First-principles data

| Formula | Space group | Theory | Remark | Heat of formation [eV/atom] |
|---|---|---|---|---|
| Ag<sub>4</sub>Cu | P4/mmm, #123 | SOGGA | doubtful: it includes the strain energy of another functional's geometry | 0.1 |
| Cs2Li2CeSe4 | C2/m | r²SCAN+rVV10 | - | -1.7 |
| Ba<sub>2</sub>ZrS<sub>4</sub> | I4/mmm, #139 | r²SCAN-L | - | -2.2 |
| Hg<sub>3</sub>Te<sub>2</sub>Se | Imm2, #44 | r²SCAN+rVV10 | - | -0.2 |
| HgAl4P4Te | R3m | DFT-r2SCAN | - | -0.5 |
| BaBi<sub>2</sub>O<sub>6</sub> | Fddd, #70 | DFT-r2SCAN | - | -1.5 |
| Ba<sub>2</sub>IrN<sub>6</sub> | Fm-3m, #225 | DFT-PBEsol | - | 1.0 |
| ScB<sub>12</sub>C<sub>2</sub> | Imma, #74 | DFT-r2SCAN | - | -0.3 |
| MnFeO<sub>3</sub> | R3, #146 | DFT-r2SCAN | - | -1.9 |
| CaMgPd | Pnma, #62 | r²SCAN+rVV10 | - | -0.6 |
| Nd<sub>3</sub>WO<sub>6</sub>(BO<sub>3</sub>) | P6<sub>3</sub>, #173 | DFT-HSE06 | - | -3.1 |
| CaZr<sub>2</sub>Ru<sub>2</sub> | I4/mmm, #139 | r²SCAN-L | - | -0.2 |
| Hf<sub>3</sub>V<sub>8</sub>Mn | P-4m2, #115 | DFT-r2SCAN | - | 0.0 |
| Sn2GeSi | R-3m | DFT-r2SCAN | - | 0.2 |
| IrRhGe<sub>4</sub> | P4/mmm, #123 | DFT-r2SCAN | - | -0.3 |
| Hf<sub>4</sub>CuSi | P4/mcc, #124 | DFT-r2SCAN | - | -0.4 |
| Pb<sub>4</sub>SeS<sub>3</sub> | R-3m, #166 | r²SCAN+rVV10 | - | -0.7 |
| LaSi10 | P63/mmc | DFT-r2SCAN | - | 0.1 |
| C<sub>4</sub>H<sub>8</sub>N<sub>10</sub>S<sub>8</sub> | P-1, #2 | rVV10 | - | 0.2 |
| In<sub>18</sub>Mo<sub>2</sub>TeO<sub>36</sub> | P-3, #147 | DFT-HSE06 | - | -1.6 |
| Sn<sub>3</sub>Zn<sub>2</sub>SeTe<sub>4</sub> | R3m, #160 | DFT-PBEsol | - | -0.3 |
| TlInF<sub>6</sub> | R-3, #148 | WC | doubtful: it includes the strain energy of another functional's geometry | -2.1 |
| GeSeS | Pmm2, #25 | r²SCAN+rVV10 | - | -0.3 |
| elpasolite Cs<sub>2</sub>AgBiBr<sub>6</sub> | - | HSE06+D3 | - | -1.3 |
| Hf2Sn | P63/mmc | r²SCAN+rVV10 | - | -0.4 |
| Ca<sub>4</sub>SiAs | P4/mmm, #123 | DFT-r2SCAN | - | -0.8 |
| Y<sub>2</sub>CuAl<sub>3</sub> | P3m1, #156 | BEEF-vdW | doubtful: it includes the strain energy of another functional's geometry | -0.4 |
| Ga<sub>6</sub>B | C2/m, #12 | DFT-r2SCAN | - | 0.1 |
| Ge3SnSeTe3 | R3m | optB88-vdW | doubtful: it includes the strain energy of another functional's geometry | -0.2 |
| Sc<sub>2</sub>TeS | R3m, #160 | DFT-PBEsol | - | -1.7 |
| Sr<sub>2</sub>AlH<sub>7</sub> | C2/c, #15 | DFT-HSE06 | - | -0.5 |
| Tl<sub>2</sub>Te<sub>3</sub>O<sub>7</sub> | P-1, #2 | DFT-r2SCAN | - | -1.0 |